First-principles data

[r²SCAN+rVV10] Bi1 Ca1 P1 Sr2 (P4/mmm, no. 123): first-neighbor distance r(Ca–P) = 2.70 angstrom, first-neighbor distance r(Sr–P) = 2.87 angstrom, first-neighbor distance r(Sr–Bi) = 3.94 angstrom
[r2SCAN] Fe1 La1 Ru1 Si2 (I-4m2, no. 119): first-neighbor distance r(Fe–Si) = 2.38 angstrom, first-neighbor distance r(Ru–Si) = 2.38 angstrom, first-neighbor distance r(La–Si) = 3.20 angstrom
[r2SCAN] Br1 Cl5 Li6 (C2/m, no. 12): first-neighbor distance r(Li–Cl) = 2.51 angstrom, first-neighbor distance r(Li–Br) = 2.66 angstrom
[r2SCAN] Zr4Zn3 (P6/mmm): NN Zn–Zn separation = 2.65 angstrom, NN Zr–Zr separation = 2.66 angstrom
[r2SCAN] Co1 Fe1 P2 Zr1 (I-4m2, no. 119): first-neighbor distance r(Co–P) = 2.19 angstrom, first-neighbor distance r(Fe–P) = 2.19 angstrom, first-neighbor distance r(Zr–P) = 2.89 angstrom
[r²SCAN+rVV10] Ag1 I6 Np1 (C2/m, no. 12): first-neighbor distance r(Ag–I) = 2.84 angstrom, first-neighbor distance r(Np–I) = 2.93 angstrom
[r²SCAN+rVV10] Ag3SiTe4 (Pmn21): first-neighbor distance r(Si–Te) = 2.52 angstrom, first-neighbor distance r(Ag–Te) = 2.74 angstrom
[r2SCAN] As1 Cu8 Ge2 (Immm, no. 71): first-neighbor distance r(Cu–Ge) = 2.46 angstrom, first-neighbor distance r(Cu–As) = 2.48 angstrom, NN Cu–Cu separation = 2.52 angstrom